Crystal  Symmetry  Functional  Remark  Result
cubic Ni7Co  No. 225  MEAM (force field)  -  cell volume 350.5 Å³; number of atoms in the cell 32; volume per atom 10.95 Å³
orthorhombic W3Nb  No. 71  OFR2  -  cell volume 258.3 Å³; number of atoms in the cell 16
orthorhombic AlNbTi2  -  r²SCAN  -  volume of the conventional unit cell (16 atoms) 268.0 Å³
orthorhombic PdMn6Fe  No. 25  MACE-MPA-0 (machine-learned potential)  -  volume of the unit cell 95.13 Å³; number of atoms in the cell 8
AlZr3C2 MAX phase  -  TM  -  volume of the unit cell (12 atoms) 189.4 Å³; volume per atom 15.78 Å³
hexagonal SnIrEr  No. 189  GGA-PBE  -  volume of the unit cell (Z = 3) 188.9 Å³
rhombohedral Cu2AuIr  No. 160  BLYP  -  unit cell volume (hexagonal axes) 180.7 Å³; number of atoms in the cell 12
tetragonal Ag2V3TiZr6  No. 107  r²SCAN  doubtful  cell volume (Z = 2) 476.4 Å³
rhombohedral MoZr3Se6  No. 148  r²SCAN  -  cell volume V (hexagonal axes, Z = 3) 679.4 Å³
orthorhombic Bi2Zr3Sb  No. 63  MACE-MPA-0 (machine-learned potential)  -  cell volume V 595.4 Å³; number of formula units Z 4; volume per atom 24.81 Å³
tetragonal Ru5W2TiB2  No. 127  r²SCAN  -  unit cell volume (20 atoms) 251.4 Å³
hexagonal Be3NiNb2  No. 194  r²SCAN  -  cell volume V 141.1 Å³; number of atoms in the cell 12